formula	symmetry	functional	energy of formation [eV per atom]
Sr2FeIrO6	P21/c	r²SCAN+U	-2.16